compound	symmetry	system	theory	dopant solution energy [eV]	dissolution energy per dopant atom at saturation [eV]	volume change per dopant atom [Å³]	solute-vacancy binding energy [eV]
Pt₇Rh₁₆Ge	Cm	dilute Ge impurity	r²SCAN	-0.84	0.63	-1.1	0.15
Sc₁₅LiC₈	P3m1	dilute Li impurity	r²SCAN	1.37	1.37	0.1	0.38